Calculated properties

DFT-HSE06 gives a neutral As interstitial in In8P6AsSb (Pm) (32-atom cell, from the pure elements) (remark: doubtful: it includes the strain energy of another functional's geometry) an energy of formation of 3.3 eV.
PET-OMAD-S (machine-learned potential) gives Au1 K1 Rb1 Sb1 (P21/m) a lowest optical-branch frequency at the BZ center (negative for an imaginary mode) of 25.22 cm⁻¹.
r2SCAN+rVV10 gives FrNaCdSe2 (I-4m2) a me* of 0.20 m_0.
r2SCAN+rVV10 predicts that C7H14AgF3O3S4Si (P21) has a C44 of 6.9 GPa, a C55 of 6.3 GPa, a C66 of 7.9 GPa, a C15 of 0.5 GPa, a C25 of 1.6 GPa and a C35 of 0.2 GPa.
DFT-r2SCAN predicts that F_{O}-Ge_{Y} in cubic yttrium oxide (remark: some electrons of F_O–Ge_Y(-4) may be the host's own; the host may rearrange around F_O–Ge_Y(-4)) has a metastable (3−/4−) charge transition level above the VBM of 4.66 eV.
r2SCAN+rVV10 predicts that Cl6 H2 Te1 (C2/c) has an energy above hull (E_hull) of 21 meV/atom, a cohesive energy of 2.38 eV per atom, a ρ_calc of 2.59 g/cm^3 and a SOC-corrected formation energy of -0.700 eV per atom.
HSE06 + SOC predicts that positive charge carriers (holes) in Heusler YPd2Bi has a thermopower S with 1e+18 carriers/cm³ at 300 K of 6 μV K⁻¹, a thermopower S with 1e+19 carriers/cm³ at 300 K of 6 μV K⁻¹, a thermopower S with 1e+20 carriers/cm³ at 300 K of 9 μV K⁻¹ and a thermopower S with 1e+21 carriers/cm³ at 300 K of 26 μV K⁻¹.
DFT-r2SCAN predicts that Al1 Ge4 Pd3 Sr2 (P-4m2) has an electronic density of states at the Fermi level N(EF) of 0.41 per eV per atom.
DFT-r2SCAN predicts that Ga3 Os1 (P42/mnm) has a mean atoms-in-molecules (AIM) basin volume for Os of 21.5 Å³ and a mean atoms-in-molecules (AIM) basin volume for Ga of 16.6 Å³.
optB88-vdW predicts that Ag1 Pt2 (11-20) (P-3m1) (thickness t = 12.4 Å) has a density of states within about 0.2 eV of the Fermi energy of 1.142 states/eV per atom.
DFT-r2SCAN predicts that GeF3 (Fm-3m) has a lowest optical-branch frequency at the BZ center (negative for an imaginary mode) of -50.62 cm⁻¹, a mean electronic dielectric constant ε∞ of 2.397, a n_avg (long-wavelength limit, mean over directions) of 1.548 and a birefringence Δn (ne − no) of 0.000.
mTASK gives Ir1 La1 Pd1 Sb2 (P4/nmm) a density of states within about 0.4 eV of the Fermi energy of 0.362 states/eV per atom.
HISS gives SrZn2As2 (P-3m1) a band gap calculated with HISS of 1.44 eV and an offset of the lowest direct gap above the band gap calculated with HISS of 0.00 eV.
r2SCAN+U predicts that Ni2Mn3Ti(PO4)6 (P1) has a C11 of 235 GPa, a C12 of 107 GPa, a C13 of 96.8 GPa, a C22 of 249 GPa, a C23 of 98.6 GPa and a C33 of 205 GPa.
DFT-r2SCAN predicts that C40 chromium disilicide has a valence-band hole effective mass within the ab plane of 1.7 m_0 and a hole effective mass along c of 0.78 m_0. In the lab, it shows a hole mass of 3 m_e (C40, in the basal plane) and a hole mass of 5 m_e (C40, along c).
DFT-r2SCAN predicts that Pd1 Rh1 Sn1 Zn1 (I-4m2) has a Bader partial charge averaged over Rh sites of -0.65 e, a Bader partial charge averaged over Pd sites of -0.52 e, a Bader partial charge averaged over Zn sites of 0.48 e and a Bader partial charge averaged over Sn sites of 0.69 e.
DFT-r2SCAN gives Mg3 Mo1 Pd12 (P4/mmm) (remark: metallic, and in good metals electrons carry most of the heat) a B/G ratio of 2.70, a longitudinal sound velocity vL of 4.86 km/s, a shear sound velocity of 2.42 km/s, a Debye velocity of 2.72 km/s, a θD of 327 K and a lower limit of lattice thermal conductivity of 0.88 W/(m K).
DFT-r2SCAN gives Co1 Pt1 Rh6 (C2/m) a cobalt 3d density of states at the Fermi energy per eV per cobalt atom of 1.18, a rhodium 4d density of states at the Fermi energy per eV per rhodium atom of 1.20 and a platinum 5d density of states at the Fermi energy per eV per platinum atom of 0.94.
DFT-r2SCAN predicts that As1 Ge1 Mo1 (C2/m) has an absorptive part of the interband relative permittivity at 3 eV of 22 and an absorptive part of the interband relative permittivity at 5 eV of 17.
r2SCAN+rVV10 predicts that Br6 Cs1 In1 Sn1 (P312) has a valence-band hole effective mass within the ab plane of 21 m_0 and a hole effective mass along c of 24 m_0.
HISS gives Fe1 Ta1 (110) (Pm-3m) (thickness t = 10.7 Å) (remark: doubtful) an E_vac − EF of 4.4 eV.
DFT-r2SCAN gives Au2 Ge3 La1 (I4/mmm) an electronic density of states at the Fermi level N(EF) of 0.31 per eV per atom.
DFT-r2SCAN gives Pd1 Si1 Ti1 (Pnma) an absorptive part of the interband relative permittivity at 0.5 eV of 42, an absorptive part of the interband relative permittivity at 0.75 eV of 38, an absorptive part of the interband relative permittivity at 1 eV of 42, an absorptive part of the interband relative permittivity at 1.25 eV of 39, an absorptive part of the interband relative permittivity at 1.5 eV of 38 and an absorptive part of the interband relative permittivity at 2 eV of 22.
r2SCAN+rVV10 with HSE06 band edges gives P42/mnm MgF2(101) on C2/c ZnSiO3(100) a valence band step from the substrate to the film of -1.52 eV and a conduction band step from the substrate to the film of 2.56 eV.